First-principles data

Q: What does DFT-r2SCAN give for Ta10W5Re3Sn2 [R-3m]?
A: The unit cell volume (hexagonal axes) is 1025 Å³ and the number of formula units Z is 3.

Q: What does PET-OMAD-S (machine-learned potential) give for hexagonal trisodium phosphide?
A: The volume of the conventional unit cell is 185.4 Å³ and the number of formula units Z is 2.

Q: What does rVV10 give for orthorhombic ZnSbI [Cmcm, no. 63]?
A: The volume of the unit cell is 417.2 Å³, the number of atoms in the cell is 12 and the volume per atom is 34.77 Å³.

Q: What does r2SCAN+rVV10 give for GeSe3 [Pmn21]?
A: The conventional cell volume (32 atoms) is 880.6 Å³.

Task: estimate the r2SCAN+D3(BJ) result for orthorhombic TaGa2AsO8 [Cmmm, no. 65].
Answer: unit cell volume 242.5 Å³ and number of atoms in the cell 24

Q: What does DFT-PBE give for orthorhombic IrBa2 [Cmcm, no. 63]?
A: The unit cell volume is 493.1 Å³ and the number of formula units Z is 4.

Q: What does DFT-HSE06 give for half-Heusler SnPtHf?
A: The volume of the conventional unit cell (Z = 4) is 253.0 Å³.

Task: estimate the DFT-r2SCAN result for orthorhombic IrZrHf2 [Cmcm, no. 63].
Answer: unit cell volume (Z = 4) 332.5 Å³

Task: estimate the DFT-r2SCAN result for rhombohedral nitrate of potash [R3m, no. 160].
Answer: cell volume V (hexagonal axes) 226.3 Å³ and number of atoms in the cell 15

Q: What does DFT-r2SCAN give for NaCN2H [Pbcm]?
A: The unit cell volume (20 atoms) is 231.2 Å³.

Q: What does DFT (LDA) give for CuGaCl4 [I-4] (remark: doubtful: it relaxed to a cell whose proportions differ from the given one's by over 8%)?
A: The volume of the unit cell (Z = 2) is 262.9 Å³.

Task: estimate the PET-OMAD-S (machine-learned potential) result for trigonal MoTiC [P3m1, no. 156].
Answer: cell volume V (3 atoms) 36.77 Å³